Task: estimate the DFT (r2SCAN) result for SrCuZn(PO4)2 (space group P-1).
Answer: E_form -2.33 eV/atom

Task: estimate the SevenNet-0 (machine-learned potential) result for rhombohedral samarium oxyfluoride.
Answer: E_form -3.83 eV/atom

Task: estimate the DFT (PBEsol) result for corundum-type Mg4Ta2O9 (space group P-3c1) (P-3c1 order with 50% unlike pairs).
Answer: E_form -2.93 eV/atom

Task: estimate the DFT (r2SCAN) result for Nb2AsP (space group Cm).
Answer: E_form -0.95 eV/atom

Task: estimate the RPA@r2SCAN result for orthorhombic NbHfB₂ (space group #38).
Answer: E_form -0.79 eV/atom

Task: estimate the r2SCAN+rVV10 result for Y4CO (space group P2/m).
Answer: E_form -1.27 eV/atom

Q: What does DFT (r2SCAN) give for rhombohedral Y₂FeAl₃ (space group #166)?
A: The E_form is -0.43 eV/atom.

Task: estimate the DFT (r2SCAN) result for rhombohedral Lu₂Co₃Al (space group #166) (no spin).
Answer: E_form -0.22 eV/atom

Task: estimate the r2SCAN+rVV10 result for monoclinic Rb₃AcBi₂Se₆ (space group #12).
Answer: E_form -1.31 eV/atom

Q: What does DFT (PBEsol) give for orthorhombic Al₃BP₄ (space group #38)?
A: The E_form is -0.35 eV/atom.

Task: estimate the DFT (r2SCAN) result for orthorhombic Ba₂NiH₆ (space group #64).
Answer: E_form -0.51 eV/atom

Q: What does LAK give for hexagonal LaCoZn (space group #187) (remark: doubtful: a missing or small moment may come from starting with too little spin, or none)?
A: The E_form is 0.09 eV/atom.

Q: What does RPA@r2SCAN give for rhombohedral V₆C₃O (space group #146)?
A: The E_form is -0.77 eV/atom.

Q: What does r2SCAN+rVV10 give for rhombohedral Ba₂HfTiSe₆ (space group #166)?
A: The E_form is -1.80 eV/atom.

Q: What does B3LYP give for EuMnO3 (space group Pnma)?
A: The E_form is -2.63 eV/atom.

Task: estimate the r2SCAN+rVV10 result for trigonal Cu₂MgTe₂ (space group #164) (no spin).
Answer: E_form -0.35 eV/atom

Q: What does PBE0 give for orthorhombic TiVO₄ (space group #20)?
A: The E_form is -2.91 eV/atom.

Q: What does MACE-MPA-0 (machine-learned potential) give for orthorhombic Pb₂MgSSe₂ (space group #44)?
A: The E_form is -0.75 eV/atom.

Q: What does DFT (PBEsol) give for tetragonal TiLiAu (space group #107) (remark: not the ground state)?
A: The E_form is -0.20 eV/atom.

Q: What does DFT (r2SCAN) give for orthorhombic YHf₂Sn (space group #63)?
A: The E_form is -0.52 eV/atom.

Q: What does r2SCAN+rVV10 give for La2CuTe4 (space group P21/m)?
A: The E_form is -1.37 eV/atom.

Q: What does DFT (r2SCAN) give for TiTaCS2 (space group Pnma)?
A: The E_form is -1.17 eV/atom.

Q: What does DFT (r2SCAN) give for cubic Ti₄Cu₈Al₃Sb (space group #221)?
A: The E_form is -0.24 eV/atom.

Task: estimate the r2SCAN+rVV10 result for tetragonal NaRbS (space group #131) (remark: doubtful: it includes the strain energy of another functional's geometry).
Answer: E_form -1.13 eV/atom

Task: estimate the DFT (r2SCAN) result for monoclinic AgAu₃Zn₆ (space group #11).
Answer: E_form -0.16 eV/atom

Task: estimate the DFT (r2SCAN) result for monoclinic Cu₂InSn₂ (space group #15).
Answer: E_form 0.07 eV/atom

Task: estimate the r2SCAN+rVV10 result for CeYBr5 (space group P21/m).
Answer: E_form -2.10 eV/atom

Task: estimate the PET-OMat-S (machine-learned potential) result for tetragonal SrPdAl₃ (space group #107).
Answer: E_form -0.54 eV/atom

Task: estimate the DFT (r2SCAN) result for rhombohedral AuCrSe₂ (space group #166).
Answer: E_form -0.56 eV/atom

Q: What does DFT (r2SCAN) give for orthorhombic W₃Mo (space group #63)?
A: The E_form is 0.00 eV/atom.

Task: estimate the SevenNet-0 (machine-learned potential) result for tetragonal CaNiSi₃ (space group #107).
Answer: E_form -0.51 eV/atom

Q: What does DFT (PBEsol) give for monoclinic RbKTl₂Br₂Cl₂ (space group #10)?
A: The E_form is -1.41 eV/atom.